Computed values

Task: estimate the r²SCAN+rVV10 result for P6_3/mmc AuSn(10-10)/P2_1/c La2SiO5(010) (remark: this method failed a lab check: work of separation).
Answer: work of separation 0.673 J/m²

Q: What does r²SCAN+D3(BJ) give for monoclinic SbS2 (space group C2/m, No. 12) (remark: without LO-TO splitting)?
A: The top optical phonon is 483 cm-1.

Q: What does HSE06 give for BaLa2(TeO6)(O2) (space group P-1)?
A: The theoretical band gap is 4.26 eV.

Q: What does r²SCAN+D4 give for hexagonal HgGaSSe (space group P6_3mc, No. 186) (remark: doubtful: it includes the strain energy of another functional's geometry)?
A: The energy of formation is -0.27 eV/atom.

Q: What does r2SCAN give for tetragonal Y4In3Ga (space group P4/mmm, No. 123)?
A: The reflectance (450 nm) is 63 %, the reflectance (550 nm) is 60 %, the reflectance (633 nm) is 60 % and the reflectance (650 nm) is 60 %.

Q: What does r²SCAN+SOC give for negative charge carriers (e⁻) in rhombohedral CdGa4As4S (space group R3m, No. 160)?
A: The highest power factor over relaxation time (300 K) is 1.9 ×10¹⁰ W/(m K² s), the highest power factor over relaxation time (600 K) is 6.4 ×10¹⁰ W/(m K² s) and the highest power factor over relaxation time (900 K) is 16 ×10¹⁰ W/(m K² s).

Task: estimate the r2SCAN result for the (110) facet of tetragonal Sc5Co4Cu (space group P4/mmm, No. 123) (d_slab = 4.3 Å).
Answer: mean distance to the nearest neighbour 2.425 Å, distance between the film's outermost nuclei 2.494 Å and shortest distance between two atoms 2.401 Å

Q: What does PBEsol give for Pt2Pd (space group I4/mmm)?
A: The resistivity from phonons at 300 K (in the basal plane) is 8.928 μΩ cm, the resistivity from phonons at 300 K (along c) is 9.029 μΩ cm, the electron-phonon coupling constant λ is 0.422 and the electrons' mean free path at 300 K is 6.064 nm.